## wurtzite GaN (P63mc), Be on Ga's site next to Si on Ga's site
r2SCAN results
binding energy Eb ((Be_Ga-Si_Ga)⁰ from Be_Ga⁻¹ + Si_Ga⁺¹, energy released on pairing): 0.47 eV